Calculated properties

2D heterostructure ZrNCl/antimonene; r2SCAN+rVV10 with HSE06 band edges (remark: this method failed a lab check: barrier for holes); hole barrier from the lower sheet into the upper: 2.57 eV
HfSeS on GaGeTe; r2SCAN+rVV10 with HSE06 band edges (remark: this method failed a lab check: barrier for holes); hole barrier from the lower sheet into the upper: 0.752 eV
PtSSe on HfNBr; r2SCAN+rVV10 with HSE06 band edges (remark: this method failed a lab check: barrier for holes); hole barrier from the lower sheet into the upper: -1.02 eV
2D heterostructure antimonene/WSi$_{2}$N$_{4}$; r2SCAN+rVV10 with HSE06 band edges (remark: this method failed a lab check: barrier for holes); hole barrier from the lower sheet into the upper: -0.867 eV
2D heterostructure Mo$_{0.25}$W$_{0.75}$S$_{2}$/In2Se3-oct; r2SCAN+rVV10 with HSE06 band edges (remark: this method failed a lab check: barrier for holes); hole barrier from the lower sheet into the upper: -0.807 eV
2D heterostructure HfSeS/HfSSe; r2SCAN+rVV10 with HSE06 band edges (remark: this method failed a lab check: barrier for holes); hole barrier from the lower sheet into the upper: -0.064 eV
2D heterostructure AlOCl/HfSSe; r2SCAN+rVV10 with HSE06 band edges (remark: this method failed a lab check: barrier for holes); hole barrier from the lower sheet into the upper: 2.68 eV
2D heterostructure WSTe/MoTeSe; r2SCAN+rVV10 with HSE06 band edges (remark: this method failed a lab check: barrier for holes); hole barrier from the lower sheet into the upper: -1.060 eV
2D heterostructure ScOBr/GaS; r2SCAN+rVV10 with HSE06 band edges (remark: this method failed a lab check: barrier for holes); hole barrier from the lower sheet into the upper: 1.30 eV
2D heterostructure PtSe$_{2}$/Mo$_{0.25}$W$_{0.75}$S$_{2}$; r2SCAN+rVV10 with HSE06 band edges (remark: this method failed a lab check: barrier for holes); hole barrier from the lower sheet into the upper: -0.0798 eV
2D heterostructure MoSSe/WSe$_{2}$; r2SCAN+rVV10 with HSE06 band edges (remark: this method failed a lab check: barrier for holes); hole barrier from the lower sheet into the upper: 0.339 eV